Computed values

Within r2SCAN+rVV10, Fd-3m HfMo2(111) on C2/m Nb6C5(11-1) is found to have a work of separation of 4.25 J/m², a shortest distance across of 2.09 Å and a contact potential of 1.12 eV.
Within r2SCAN+rVV10, R-3m SrCN2(11-20) deposited on P-3m1 Nd2O3(0001) is found to have a work of separation of 0.86 J/m², a shortest distance across of 2.39 Å and an interface dipole of -1.67 eV.